First-principles data

Crystal & Symmetry & Functional & NN Pt–O separation [Å] & NN Ag–O separation [Å] & NN Tl–O separation [Å] \\
\hline
Tl2Ag2PtO6 & No. 12 & DFT (r2SCAN) & 2.00 & 2.10 & 2.26 \\